DFT results

compound & space group & theory & V/N [Å^3/atom] \\
\hline
C$_{12}$H$_{16}$O$_{3}$ & P2$_{1}$ & r2SCAN+rVV10 & 8 \\
intermetallic CoNi$_{6}$Cu & P4/mmm & r2SCAN meta-GGA & 11 \\
lutetium scandium tungsten oxide Lu$_{5}$ScWO$_{12}$ & P1 & PET-OMAD-S (machine-learned potential) & 13 \\
Sb4Se3 & R-3m & r2SCAN+rVV10 & 28 \\
ordered Sc$_{0.5}$In$_{0.5}$N & Amm2 & PBE0 & 12 \\
LiSrAl3N4 & P-1 & rev-vdW-DF2 & 12 \\
magnesium beryllium fluoride MgBe$_{2}$F$_{6}$ & P$\bar{3}$1m & r2SCAN+rVV10 & 8 \\
intermetallic MgSn$_{5}$ & Cmmm & AM05 & 25 \\